With r2SCAN+rVV10, we obtain for C<sub>14</sub>H<sub>8</sub>Se<sub>2</sub> in Pbca a unit cell volume of 1081 Å³ and a number of atoms in the cell of 96.
Calculations on Be<sub>4</sub>B (tetraberyllium boride) in P4/nmm with r2SCANh yield a unit cell volume (10 atoms) of 78.40 Å³.
With PET-MAD-S 1.6 (machine-learned potential), we obtain for Ge<sub>2</sub>Sb<sub>2</sub>Te<sub>5</sub> (GST) in Cm a unit cell volume of 573.7 Å³, a number of atoms in the cell of 18 and a volume per atom of 31.87 Å³.
Calculations on BaCaPd<sub>2</sub>O<sub>5</sub> in Cmc2<sub>1</sub> with r²SCAN yield a unit cell volume (72 atoms) of 983.5 Å³ and a volume per atom of 13.66 Å³.
Calculations on HfZrSi<sub>2</sub>S<sub>2</sub> in P4mm with PET-OMAD-S (machine-learned potential) yield a unit cell volume of 98.31 Å³ and a number of formula units Z of 1.
With r²SCAN, we obtain for Sr<sub>2</sub>PuZrN<sub>4</sub> in P2/m a unit cell volume of 124.1 Å³, a number of formula units Z of 1 and a volume per atom of 15.51 Å³.
With LDA, we obtain for Ni<sub>3</sub>Si<sub>5</sub>Sb in P3m1 a unit cell volume of 128.0 Å³ and a number of formula units Z of 1.
Calculations on Cs3Sn2I7 in I4/mmm with PBE0 yield a unit cell volume (Z = 2) of 1230 Å³.
Calculations on La<sub>2</sub>Ir<sub>3</sub>CuGa<sub>4</sub> in P-4m2 with HSE06 yield a unit cell volume (10 atoms) of 188.8 Å³ and a volume per atom of 18.88 Å³.
Calculations on Mg<sub>3</sub>Al<sub>4</sub>O<sub>9</sub> in P-1 with HSE06 yield a unit cell volume of 599.0 Å³, a number of formula units Z of 4 and a volume per atom of 9.360 Å³.
Calculations on Pd<sub>10</sub>ZnCd in P4/mmm with PBEsol yield a unit cell volume of 176.9 Å³, a number of atoms in the cell of 12 and a volume per atom of 14.74 Å³.
Calculations on Y<sub>2</sub>ThTe<sub>3</sub> in Immm with r2SCAN+rVV10 yield a unit cell volume (12 atoms) of 356.4 Å³ and a volume per atom of 29.70 Å³.
With PBE, we obtain for HgMg2SSe2 in Imm2 a unit cell volume (Z = 2) of 321.7 Å³ and a volume per atom of 26.81 Å³.
Calculations on CSn<sub>3</sub> in P-4m2 with PBEsol yield a unit cell volume (Z = 1) of 94.67 Å³.
Calculations on In<sub>4</sub>AlAs<sub>5</sub> in Cm with PET-OMat-S (machine-learned potential) yield a unit cell volume of 565.4 Å³, a number of formula units Z of 2 and a volume per atom of 28.27 Å³.
With r²SCAN, we obtain for RuOsP8 in P-31c a unit cell volume (Z = 2) of 299.4 Å³.
Calculations on CdSiN<sub>2</sub> in R3m with r2SCAN+rVV10 yield a unit cell volume (hexagonal axes) of 145.4 Å³ and a number of atoms in the cell of 12.
With PBE, we obtain for LaGaO<sub>3</sub> (lanthanum gallate) in I4/mcm a unit cell volume (20 atoms) of 244.9 Å³.
With LDA, we obtain for AuPt<sub>2</sub> in P-3m1 a unit cell volume of 45.87 Å³ and a number of formula units Z of 1.
Calculations on RbKN2F in C2/m with optPBE-vdW yield a unit cell volume of 412.3 Å³ and a number of atoms in the cell of 20.
Calculations on SrPdZnAl2 in I4mm with PET-OMat-S (machine-learned potential) yield a unit cell volume of 207.8 Å³ and a number of formula units Z of 2.
With r²SCAN, we obtain for OsGe in P2<sub>1</sub>3 a unit cell volume of 118.2 Å³, a number of formula units Z of 4 and a volume per atom of 14.77 Å³.
Calculations on fluorite-type platinum dialuminide in Fm-3m with MACE-MPA-0 (machine-learned potential) yield a unit cell volume of 208.8 Å³ and a number of formula units Z of 4.
With PBE, we obtain for RbPF<sub>6</sub> (rubidium hexafluorophosphate) in C2/c a unit cell volume of 540.2 Å³, a number of atoms in the cell of 32 and a volume per atom of 16.88 Å³.